Simulation summary

HfPdGa5 [#123] by DFT-r2SCAN → cell volume 119.9 Å³, number of formula units Z 1
HfZrTaTe6 [#8] by r2SCAN+D3(BJ) → cell volume (18 atoms) 542.0 Å³, volume per atom 30.11 Å³
ordered CdS0.2Se0.4Te0.4 [#160] by SevenNet-0 (machine-learned potential) → cell volume (hexagonal axes) 948.7 Å³, number of atoms in the cell 30, volume per atom 31.62 Å³
zinc-blende CdTe [F-43m] by DFT-PBEsol → cell volume 273.2 Å³, number of atoms in the cell 8
ordered ZnS0.5Se0.5 [#122] by r2SCANh → cell volume 336.9 Å³, number of atoms in the cell 16
Sc2AlN3 [#164] by DFT-r2SCAN → cell volume (Z = 1) 62.04 Å³, volume per atom 10.34 Å³
La2Ti4Co3Ir [#38] by DFT-PBEsol → cell volume 354.2 Å³, number of formula units Z 2, volume per atom 17.71 Å³
ordered Ba0.75Ca0.25 [#187] by DFT-PBEsol → cell volume 212.0 Å³, number of atoms in the cell 4